First-principles data

When half-Heusler TiPtSn is calculated with r²SCAN+rVV10, the volume of the unit cell is 235.1 Å³ and the number of atoms in the cell is 12.
We ran PET-OMAD-S (machine-learned potential) on Si2CGe [Pmm2] and found that its volume of the unit cell (Z = 1) is 61.64 Å³.
We ran PBE+U on Cs<sub>4</sub>SbFeO<sub>5</sub> [Cm] and found that its volume of the unit cell is 647.5 Å³ and its number of atoms in the cell is 22.
We ran LDA on A15 Zr<sub>3</sub>Au and found that its volume of the unit cell is 157.6 Å³, its number of formula units Z is 2 and its volume per atom is 19.70 Å³.
When NbMoS<sub>3</sub>Se [P3m1] is calculated with GFN1-xTB (tight binding) (remark: doubtful: it relaxed to a cell whose proportions differ from the given one's by over 8%), the volume of the unit cell is 103.8 Å³ and the number of formula units Z is 1.
When Y<sub>2</sub>Se [Cmcm] is calculated with r²SCAN, the volume of the unit cell (Z = 4) is 335.2 Å³.
We ran GGA-PBEsol on Ca<sub>2</sub>HgSn [Fm-3m] and found that its volume of the unit cell (16 atoms) is 431.0 Å³.
We ran GGA-PBE on wurtzite SiGe [P63mc] and found that its volume of the unit cell is 87.68 Å³ and its number of formula units Z is 2.
We ran LDA on Sn<sub>3</sub>GePb<sub>3</sub> [Cm] and found that its volume of the unit cell is 924.1 Å³ and its number of atoms in the cell is 28.
We ran mBEEF on NaPbLaBr6 [P3] and found that its volume of the unit cell is 272.8 Å³ and its number of formula units Z is 1.
When fluorite CdF<sub>2</sub> [Fm-3m] is calculated with LDA, the volume of the unit cell is 150.2 Å³ and the number of formula units Z is 4.
When BaPdLiZn [R3m] is calculated with AM05, the volume of the unit cell (hexagonal axes, Z = 3) is 283.0 Å³ and the volume per atom is 23.58 Å³.
We ran HSE06 on Li<sub>2</sub>HgSiS<sub>3</sub>Te [Cm] and found that its volume of the unit cell (16 atoms) is 365.0 Å³ and its volume per atom is 22.81 Å³.
When Y4PNS2 [P2/m] is calculated with r²SCAN+SOC, the volume of the unit cell is 159.8 Å³, the number of atoms in the cell is 8 and the volume per atom is 19.98 Å³.
We ran HSE06 on TiSb [P213] and found that its volume of the unit cell is 153.8 Å³, its number of atoms in the cell is 8 and its volume per atom is 19.22 Å³.
We ran r²SCAN on VW4Si3 [I4/mcm] and found that its volume of the unit cell is 445.1 Å³ and its number of atoms in the cell is 32.
When SrAu<sub>4</sub>Ga [Cmcm] is calculated with r²SCAN, the volume of the unit cell (24 atoms) is 495.8 Å³.
We ran GGA-PBEsol on Mg2TiO4 [P-3m1] and found that its volume of the unit cell is 158.5 Å³ and its number of formula units Z is 2.
When Bi2Sb4O8Te [P-1] is calculated with GGA-PBEsol, the volume of the unit cell (15 atoms) is 298.3 Å³ and the volume per atom is 19.88 Å³.
We ran r²SCANh on monoclinic Ga2S3 [Cc] and found that its volume of the unit cell is 438.0 Å³ and its number of atoms in the cell is 20.
When YHf<sub>3</sub> [Imm2] is calculated with GGA-PBEsol, the volume of the unit cell is 185.5 Å³ and the number of atoms in the cell is 8.
We ran GGA-PBE on Pb<sub>2</sub>HfTiO<sub>6</sub> [P4/mmm] and found that its volume of the unit cell is 134.9 Å³ and its number of formula units Z is 1.
We ran optB88-vdW on zinc-blende HgTe and found that its volume of the unit cell (Z = 4) is 280.7 Å³.
When K<sub>3</sub>AlF<sub>6</sub> [R-3] is calculated with SOGGA, the volume of the unit cell (hexagonal axes, 30 atoms) is 465.3 Å³.